Simulation summary

PBEsol predicts that Cd5STe4 (space group R3m) has a volume of the conventional unit cell (hexagonal axes) of 970.1 Å³ and a number of atoms in the cell of 30. PET-OMat-S (machine-learned potential) gives PbSn2Cd2Te5 (space group I4mm) a volume of the conventional unit cell (Z = 2) of 636.5 Å³. LDA predicts that fluorite-type SnO2 (space group Fm-3m) has a volume of the conventional unit cell of 131.7 Å³ and a number of formula units Z of 4. r2SCAN gives NbCo2Si (space group Fm-3m) a volume of the conventional unit cell of 200.8 Å³ and a number of formula units Z of 4. r2SCAN+rVV10 gives Cd2P3I (space group C2/c) a volume of the conventional unit cell of 571.4 Å³ and a number of atoms in the cell of 24. LDA gives Sn3Ge3Si2 (space group P3m1) a volume of the conventional unit cell of 201.3 Å³ and a number of formula units Z of 1. r2SCAN gives Sr2Ag2CoO2Se2 (space group I4/mmm) a volume of the conventional unit cell (Z = 2) of 327.8 Å³ and a volume per atom of 18.21 Å³. optB88-vdW gives Pb2Zn3S5 (space group R3m) a volume of the conventional unit cell (hexagonal axes) of 770.1 Å³, a number of atoms in the cell of 30 and a volume per atom of 25.67 Å³.